Computed values

1. NbWMo₂S₈ [Pmm2]: GFN1-xTB (tight binding) volume of the unit cell 205.8 Å³, number of formula units Z 1
2. YAgOSe [P4/nmm]: DFT-HSE06 volume of the unit cell 146.0 Å³, number of atoms in the cell 8
3. HfTiZrNi4Si4 [Imm2]: r2SCAN+rVV10 volume of the unit cell 296.5 Å³, number of formula units Z 2
4. Rb₂Cd₂USe₄ [C2/m]: r2SCAN+rVV10 volume of the unit cell (18 atoms) 538.9 Å³, volume per atom 29.94 Å³
5. Zr₂TiSe₆ [C2/m]: r2SCAN+D3(BJ) volume of the unit cell 438.5 Å³, number of atoms in the cell 18
6. Rb₂NaAuO [P4/mmm]: SevenNet-l3i5 (machine-learned potential) volume of the unit cell 149.6 Å³, number of formula units Z 1, volume per atom 29.92 Å³
7. InAuO [Cmme]: MACE-MPA-0 (machine-learned potential) volume of the unit cell (12 atoms) 258.8 Å³, volume per atom 21.56 Å³
8. rock-salt lithium iodide: DFT-PBE volume of the unit cell (Z = 4) 218.3 Å³, volume per atom 27.28 Å³
9. LiSbTe₂ [R3̄m]: MACE-MPA-0 (machine-learned potential) volume of the unit cell (hexagonal axes) 344.3 Å³, number of atoms in the cell 12, volume per atom 28.69 Å³
10. CsKTe [P4/nmm]: r2SCAN+rVV10 volume of the unit cell 277.4 Å³, number of formula units Z 2
11. ordered AlP₀.₅As₀.₅ [P4̄m2]: DFT-r2SCAN volume of the unit cell (8 atoms) 173.5 Å³
12. RbPbSbBr₆ [P312]: DFT-HSE06 volume of the unit cell 379.0 Å³, number of formula units Z 1, volume per atom 42.11 Å³